Simulation summary

DFT-r2SCAN run on SnPbGe7Si (Cm) finished: mean distance from Sn to its 4 nearest neighbours = 2.619 Å, mean distance from Pb to its 4 nearest neighbours = 2.678 Å